Simulation summary

MoCl3 (#163)
functional: r2SCAN+U+rVV10
heat capacity C_v at 50 K: 26.0 J/(mol K)
heat capacity C_v at 100 K: 55.2 J/(mol K)
heat capacity C_v at 200 K: 82.8 J/(mol K)
heat capacity C_v at 298 K: 91.2 J/(mol K)
heat capacity C_v at 600 K: 97.6 J/(mol K)
heat capacity C_v at 1000 K: 98.8 J/(mol K)
measured: MoCl3 (phase not stated): heat capacity 94.8 J/(mol K) (298 K)